Computed values

According to DFT-PBE, tetragonal B2NAs [P-4m2, tetragonal] (-1% equibiaxial strain in (100)) has a total energy per atom referenced to zero strain of 3.019 meV atom⁻¹ and a ⟨σ_∥⟩ (tension positive) of -5.138 GPa. At the PBE+D3(BJ) level, β-Sn [I4_1/amd, tetragonal] (+2% biaxial strain in (001), no Poisson relaxation) (remark: doubtful) shows a total energy per atom referenced to zero strain of 8.743 meV atom⁻¹. At the PET-OMAD-S (machine-learned potential) level, L12 Pd3Au [Pm-3m] (+2% biaxial strain in the (110) plane) shows a total energy per atom referenced to zero strain of 8.601 meV atom⁻¹ and a ⟨σ_∥⟩ (tension positive) of 4.694 GPa. At the PW91 level, wurtzite GaAs (-0.75% axial strain in the [0001] direction) shows a total energy per atom referenced to zero strain of 0.603 meV atom⁻¹ and a uniaxial stress (+ tensile, − compressive) of -1.019 GPa. According to PBEsol+D3, CaC2-I (+1.5% axial strain in the [110] direction) has a total energy per atom referenced to zero strain of 1.066 meV atom⁻¹ and a uniaxial stress (+ tensile, − compressive) of 1.471 GPa. According to PET-OMat-S (machine-learned potential), tetragonal AlGaN2 [P4/mmm, tetragonal] (-3% axial strain along [001] at fixed cross-section) has a total energy per atom referenced to zero strain of 9.808 meV atom⁻¹ and a uniaxial stress (+ tensile, − compressive) of -12.50 GPa. According to PET-OMat-S (machine-learned potential), cubic perovskite CdCsF3 [Pm-3m, cubic] (-1% equibiaxial strain in (001)) has a total energy per atom referenced to zero strain of 1.240 meV atom⁻¹ and a ⟨σ_∥⟩ (tension positive) of -1.073 GPa. According to GFN1-xTB (tight binding), trigonal SiC [P3m1, trigonal] (-0.75% equibiaxial strain in (0001)) has a total energy per atom referenced to zero strain of 1.915 meV atom⁻¹ and a ⟨σ_∥⟩ (tension positive) of -3.586 GPa. According to SevenNet-0 (machine-learned potential), CsAu [Pm-3m] (+1.2% biaxial strain in the (110) plane) has a total energy per atom referenced to zero strain of 0.681 meV atom⁻¹ and a ⟨σ_∥⟩ (tension positive) of 0.211 GPa. At the MACE-MPA-0 (machine-learned potential) level, Ni2SiGe [Pmc21] (-0.75% uniaxial strain along [010]) shows a total energy per atom referenced to zero strain of 0.238 meV atom⁻¹ and a uniaxial stress (+ tensile, − compressive) of -0.776 GPa. At the MEAM (force field) level, hexagonal close-packed Y (-1.5% equibiaxial strain in (11-20)) shows a total energy per atom referenced to zero strain of 3.922 meV atom⁻¹ and a ⟨σ_∥⟩ (tension positive) of -1.273 GPa. At the DFT-r2SCAN level, trigonal Ge3Si [P3m1, trigonal] (-3% equibiaxial strain in (0001)) shows a total energy per atom referenced to zero strain of 27.64 meV atom⁻¹ and a ⟨σ_∥⟩ (tension positive) of -6.925 GPa.